Calculations on V4Cd5O12 [C2/c] with r2SCAN+rVV10 yield a cell volume of 1031 Å³ and a number of formula units Z of 4.

With r²SCAN, we obtain for ScPd9Bi2 [P4/mmm] a volume of the conventional unit cell of 200.3 Å³ and a number of atoms in the cell of 12.